Calculated properties

Compound, Symmetry, Functional, Remark, Result
low cristobalite (silicon(IV) oxide), -, BKS (force field), -, unit cell volume 158.3 Å³; number of formula units Z 4
Ni3Ga2Al, P4/mmm, r²SCAN, -, unit cell volume (Z = 1) 71.12 Å³; volume per atom 11.85 Å³
CuAu-ordered InGaSb2, -, LDA, -, unit cell volume 124.0 Å³; number of formula units Z 1
Mn7Sb10O18Cl8, P-1, r²SCAN+U+rVV10, -, unit cell volume (Z = 1) 780.9 Å³
K8Sr4Hg4BiSb3As4, Pm, r²SCAN+rVV10, -, unit cell volume 738.2 Å³; number of formula units Z 1
ZrNbAl6, Amm2, r²SCAN, -, unit cell volume (Z = 6) 785.0 Å³
Sr2Rh4GeSb3, P-4m2, r²SCAN, -, unit cell volume 212.5 Å³; number of atoms in the cell 10
Zn8SeTe7, P3m1, PBEsol, -, unit cell volume 435.3 Å³; number of formula units Z 1
Y2Mn4Sn3Si, Amm2, PBEsol, not the ground state, unit cell volume 372.1 Å³; number of formula units Z 2
MgScCu2, Fm-3m, PET-OMat-S (machine-learned potential), -, unit cell volume 260.6 Å³; number of atoms in the cell 16
Ac6TcO12, R-3, r²SCAN, -, unit cell volume (hexagonal axes) 1000 Å³; number of formula units Z 3
Cu3Te2, P4mm, PBE, -, unit cell volume 100.1 Å³; number of formula units Z 1
Cs2HgF6, Fm-3m, MS0, -, unit cell volume 770.3 Å³; number of formula units Z 4
U2Pu3O10, C2/m, r²SCAN+U, -, unit cell volume (Z = 2) 400.8 Å³
SnZn3Se2Te2, R3m, rVV10, -, unit cell volume (hexagonal axes) 685.1 Å³; number of formula units Z 3; volume per atom 28.55 Å³
TlZnF3, Pm-3m, PBE, -, unit cell volume (Z = 1) 74.10 Å³
antiperovskite La3InO, -, r²SCAN, -, unit cell volume (5 atoms) 131.5 Å³; volume per atom 26.30 Å³
YInSc2N4, Pmm2, PBE, -, unit cell volume (Z = 1) 101.6 Å³
copper indium ditelluride (CuInTe2), I-42d, r²SCAN+rVV10, -, unit cell volume 476.8 Å³; number of formula units Z 4
Pb2Hg2Se3Te, P3m1, PBEsol, -, unit cell volume (8 atoms) 274.5 Å³
PtC6N4H12Cl2, P-1, r²SCAN+rVV10, -, unit cell volume (25 atoms) 266.0 Å³; volume per atom 10.64 Å³
Cu2ZnSnS4, I-4, r²SCAN+D3, -, unit cell volume 311.8 Å³; number of atoms in the cell 16
Na2CePaSe4, P2/m, r²SCAN+rVV10, -, unit cell volume 213.1 Å³; number of atoms in the cell 8
beta-molybdenum digermanide, -, PET-OMat-S (machine-learned potential), -, unit cell volume 92.29 Å³; number of atoms in the cell 6